First-principles data

## orthorhombic CuGeO3
PBEsol+SOC results
remark: other calculations of this phase find no net moment
net moment per formula unit: 0.95 μB

## Ti4CoO8 (C2/m)
r²SCAN results
remark: another spin order may be lower
total magnetic moment: 1.00 μB/formula unit

## Ni3Si (P63/mmc, hexagonal)
r²SCAN results
magnetic moment per formula unit: 0.00 μB

## AgCoHf4 (P4/mmm, tetragonal)
r²SCAN results
remark: other calculations of this phase find no net moment
net magnetic moment: 0.91 μB/formula unit

## GaCrW4B2 (I4/mcm, tetragonal)
r²SCAN results
magnetic moment per formula unit: 0.00 μB

## AlHg2SBr2 (P-1, triclinic)
r²SCAN+rVV10 results
magnetic moment per formula unit: 0.00 μB

## PrCe3 (Pm-3m, cubic)
r²SCAN results
remark: 4f moments left out; the magnetic order is undecided
M_tot: 1.09 μB per formula unit

## Bi2Ca2Se5 (P-3m1, trigonal)
HSE results
M_tot per f.u.: 0.00 μB

## Pb17Hg24Se11 (Amm2, orthorhombic)
r²SCAN results
total magnetic moment: 0.00 μB per formula unit

## NiPdFePt (P2/m, monoclinic)
WC results
remark: another spin order may be lower
total magnetic moment: 4.31 μB per formula unit

## CuCs2As (Cmcm, orthorhombic)
HSE results
total magnetic moment: 0.00 μB per formula unit

## cubic perovskite MoPbO3
r²SCAN+rVV10 results
magnetic moment: 0.00 μB per formula unit

## ZrNi15Sb4 (P4/mmm)
r²SCAN results
magnetic moment: 1.0 μB/formula unit

## ZnGa2TiN4 (I-42m)
r²SCAN results
magnetic moment: 0.00 μB per formula unit

## MnTiCaSrO6 (Pmmm, orthorhombic)
r²SCAN results
remark: another spin order may be lower
magnetic moment: 3.0 μB/formula unit

## Mn4ZnSr7Sb4O24 (P1, triclinic)
HSE results
net moment: 16.0 μB/formula unit

## CdGaAsO (P2)
r²SCAN+rVV10 results
magnetic moment: 0.00 μB/formula unit

## MgBa2S3 (Pnma, orthorhombic)
r²SCAN+rVV10 results
net moment: 0.00 μB/formula unit

## Mn2GdH6 (F-43m, cubic)
r²SCAN results
total spin moment: 0.00 μB/formula unit

## HfEuO3 (Pm-3m, cubic)
r²SCAN+rVV10 results
magnetic moment per formula unit: 7.0 μB

## Cu2Fe5Cr (I4/mmm, tetragonal)
PBEsol+SOC results
remark: doubtful; another spin order may be lower
net moment per formula unit: 9.80 μB

## AgSc3N (Imma, orthorhombic)
r²SCAN results
total magnetic moment: 0.00 μB per formula unit

## Al2BeSiAs4 (I-4, tetragonal)
r²SCAN results
total spin moment per formula unit: 0.00 μB

## Al2CdSeS3 (P1, triclinic)
r²SCAN results
total magnetic moment per formula unit: 0.00 μB